| compound | symmetry | system | theory | energy of formation [eV/atom] | expt. |
|---|---|---|---|---|---|
| tetragonal stannous fluoride | - | - | r²SCAN+rVV10 | -2.44 | SnF2 (C2/c): formation enthalpy -648.5 kJ/mol (298.15 K) |
| K6CaSi8 | Pa-3 | no spin | r2SCAN | -0.13 | - |